Within r2SCANh, GaAs (gallium arsenide) (-4.5% biaxial strain in the (111) plane, other dimensions held) is found to have a calculated band gap of 1.70 eV. When unstrained GaAs (zincblende, F-43m) is measured, the band gap is 1.4 eV.